C on O's site in rutile SnO2 (P42/mnm) was studied in HSE06 (remark: C_O(+4) may not be converged; the host may rearrange around C_O(+4)), where its transition level (4+/2+) above Ev equals 1.46 eV and its transition level (4+/2+) below Ec equals 1.38 eV.

Within r²SCAN+rVV10 with HSE06 band edges, Se on Zn's site in MgZnSe2 (Pna21) is found to have a double donor level (2+/1+) above Ev of 0.34 eV, a double donor level (2+/1+) below Ec of 2.79 eV, a donor level (1+/0) above Ev of 0.77 eV, a donor ionization energy (1+/0) of 2.35 eV, a transition level (0/2-) above Ev of 1.94 eV and a transition level (0/2-) below Ec of 1.19 eV.

F vacancy in BaZnF4 (Cmc21) (site 4a at 0 0.47 0.36) was studied in r²SCAN with HSE06 band edges, where its transition level (1+/1-) above Ev equals 5.19 eV and its transition level (1+/1-) below Ec equals 1.94 eV.

Within DD-RSH-CAM, Li on Ca's site in CaSn(BO3)2 (R-3) (remark: further charges may be stable) is found to have an acceptor ionization energy (0/1-) of 2.53 eV and an acceptor level (0/1-) below Ec of 5.46 eV.

Within HSE06, a Mg interstitial in α-magnesium pyrovanadate (P2_1/c) (remark: further charges may be stable) is found to have a double donor level (2+/1+) above Ev of 2.33 eV, a double donor level (2+/1+) below Ec of 2.46 eV, a donor level (1+/0) above Ev of 3.16 eV and a donor ionization energy (1+/0) of 1.63 eV.

Li on Zn's site in MgZn7Se8 (F-43m) (site 4b at 0.5 0.5 0.5) was studied in HSE06, where its donor level (1+/0) above Ev equals 0.03 eV, its donor ionization energy (1+/0) equals 2.46 eV, its acceptor ionization energy (0/1-) equals 0.13 eV and its acceptor level (0/1-) below Ec equals 2.36 eV.

Within r2SCAN, the Re-C pair (Re_Mo–C_S) in 2H-molybdenum disulfide (P6_3/mmc) is found to have a donor level (1+/0) above Ev of -0.07 eV and an acceptor ionization energy (0/1-) of 0.61 eV.

A N dopant on a Se site in rhombohedral MgCdSe2 (R3m) (Wyckoff site 3a, x = 0, y = 0, z = 0.37) was studied in r²SCAN+rVV10 with HSE06 band edges (remark: further charges may be stable), where its acceptor ionization energy (0/1-) equals 0.39 eV and its acceptor level (0/1-) below Ec equals 1.93 eV.

N on O's site in ZnSc2O4 (Fd-3m) was studied in r²SCAN with HSE06 band edges, where its donor level (1+/0) above Ev equals 1.49 eV, its donor ionization energy (1+/0) equals 3.39 eV, its acceptor ionization energy (0/1-) equals 2.06 eV and its acceptor level (0/1-) below Ec equals 2.82 eV.

Within r2SCAN, In on La's site in amorphous La2O3 (mean over sites) (remark: the same calculation in HSE06 failed its lab check; a learned potential made the glass) is found to have a donor level (1+/0) above Ev of 0.04 eV, an acceptor ionization energy (0/1-) of 2.79 eV, a double acceptor level (1-/2-) above Ev of 2.26 eV and a transition level (0/2-) above Ev of 2.52 eV.

Mg vacancy in antifluorite Mg2Sn (Fm-3m) was studied in r²SCAN with HSE06 band edges, where its acceptor ionization energy (0/1-) equals 0.01 eV, its acceptor level (0/1-) below Ec equals 0.18 eV, its double acceptor level (1-/2-) above Ev equals 0.06 eV and its double acceptor level (1-/2-) below Ec equals 0.14 eV.

A Mo dopant on a vanadium site in wolframite-type indium vanadate was studied in r²SCAN with HSE06 band edges (remark: further charges may be stable), where its donor level (1+/0) above Ev equals 2.71 eV.

Within HSE06, a Sn dopant on a Bi site in monoclinic Ba2BiSbO6 is found to have a transition level (1+/1-) above Ev of 2.13 eV and a transition level (1+/1-) below Ec of 0.68 eV.

A N interstitial in trigonal Hf2(CN2)N2 (P-3m1) was studied in HSE06 (remark: further charges may be stable), where its triple acceptor level (2-/3-) above Ev equals 2.59 eV and its triple acceptor level (2-/3-) below Ec equals 0.95 eV.

An In interstitial in wolframite indium tantalate (P2/c) was studied in r²SCAN with HSE06 band edges (remark: further charges may be stable), where its transition level (3+/1+) above Ev equals 3.84 eV and its transition level (3+/1+) below Ec equals 1.46 eV.

An O dopant on a N site in cubic AlN (aluminum nitride) (Fm-3m) was studied in HSE06 (remark: further charges may be stable), where its transition level (1+/1-) above Ev equals 5.58 eV and its transition level (1+/1-) below Ec equals 0.47 eV.

Within HSE06, interstitial Be in MgBeS2 (I-42d) (remark: further charges may be stable) is found to have a transition level (2+/0) above Ev of 3.25 eV and a transition level (2+/0) below Ec of 0.93 eV.

The vacancy-Sn pair (Va_Zn–Sn_In) in monoclinic InGaZnO4 (IGZO) (P2/m) (long-range-ordered alloy) was studied in HSE06 (remark: the host may rearrange around Sn_In–v_Zn(+1); Sn_In–v_Zn can rearrange into a lower defect), where its transition level (1+/1-) above Ev equals 0.85 eV and its transition level (1+/1-) below Ec equals 2.13 eV.

The Ti-Sc pair (Ti_Hf–Sc_Hf) in HfZrO4 (HZO) (Pc) (long-range-ordered alloy) was studied in r2SCAN, where its acceptor ionization energy (0/1-) equals 0.14 eV, its double acceptor level (1-/2-) above Ev equals 3.49 eV and its triple acceptor level (2-/3-) above Ev equals 4.36 eV.

An As dopant on a Ge site in monoclinic Ge7Si9 (Pm) (on the 1b lattice site at 0.38, 0.5, 1.0) was studied in r²SCAN with HSE06 band edges (remark: further charges may be stable), where its donor level (1+/0) above Ev equals 0.96 eV and its donor ionization energy (1+/0) equals 0.03 eV.

A Cl dopant on an O site in H-type lanthanum disilicate (lattice site 2i, frac. coords [0.06, 0.98, 0.15]) was studied in r²SCAN with HSE06 band edges, where its transition level (1+/1-) above Ev equals 4.69 eV and its transition level (1+/1-) below Ec equals 2.15 eV.

The H interstitial in monoclinic Zn2As2O7 (zinc pyroarsenate) (C2/c) was studied in DD-RSH-CAM, where its transition level (1+/1-) above Ev equals 5.32 eV and its transition level (1+/1-) below Ec equals 1.09 eV.

Within r²SCAN with HSE06 band edges, Cl on O's site in Cs2SO4 (Pnma) (site 4c at 0.44 0.25 0.59) is found to have a donor level (1+/0) above Ev of 3.09 eV, a donor ionization energy (1+/0) of 3.93 eV, an acceptor ionization energy (0/1-) of 3.61 eV and an acceptor level (0/1-) below Ec of 3.41 eV.

Within HSE06, Br on Se's site in 2H-MoSe2 (P63/mmc) (remark: The perfect crystal gains by a distortion that a defect or a carrier set off in another calculation, so it is probably unstable at 0 K, and these numbers are for the undistorted form) is found to have a donor level (1+/0) above Ev of 0.96 eV and a donor ionization energy (1+/0) of 0.52 eV.

A Ta dopant on a Th site in beta-thorium tetrachloride was studied in r²SCAN+rVV10 with HSE06 band edges, where its donor level (1+/0) above Ev equals 2.66 eV, its donor ionization energy (1+/0) equals 2.66 eV, its acceptor ionization energy (0/1-) equals 3.63 eV and its acceptor level (0/1-) below Ec equals 1.68 eV.

Within HSE06, a S dopant on a F site in rhombohedral samarium oxyfluoride (remark: further charges may be stable; 4f levels left out) is found to have a transition level (3+/1+) above Ev of 1.70 eV, a transition level (3+/1+) below Ec of 4.53 eV, a transition level (1+/1-) above Ev of 2.36 eV and a transition level (1+/1-) below Ec of 3.88 eV.

The N-C pair (N_i–C_i) in Si (silicon) was studied in HSE06, where its acceptor ionization energy (0/1-) equals 0.86 eV and its acceptor level (0/1-) below Ec equals 0.28 eV.

Within r2SCAN, the N-Mg pair (N_O–Mg_Zn) in ZnO (zinc oxide) (remark: the host may rearrange around Mg_Zn–N_O(+3)) is found to have a transition level (3+/0) above Ev of -0.51 eV.

Within r²SCAN with HSE06 band edges, Bi vacancy in Aurivillius-phase SrBi2Ta2O9 (Cmc21) (remark: further charges may be stable) is found to have a double donor level (2+/1+) above Ev of 1.13 eV, a double donor level (2+/1+) below Ec of 2.62 eV, a transition level (1+/3-) above Ev of 1.39 eV and a transition level (1+/3-) below Ec of 2.36 eV.

An Al dopant on a Si site in a-N18.18O45.45Si36.36 (site-averaged) was studied in r2SCAN (remark: the same calculation in HSE06 failed its lab check in oxides; a learned potential made the glass), where its acceptor ionization energy (0/1-) equals 0.41 eV.

The vacancy-F pair (Va_O–F_O) in theta-alumina was studied in PBE0, where its transition level (3+/1+) above Ev equals 3.20 eV, its donor level (1+/0) above Ev equals 6.15 eV and its acceptor ionization energy (0/1-) equals 6.32 eV.

Within HSE06, a F dopant on a Te site in monoclinic AgInTeS (Cc) is found to have a donor level (1+/0) above Ev of 1.14 eV and a donor ionization energy (1+/0) of 0.01 eV.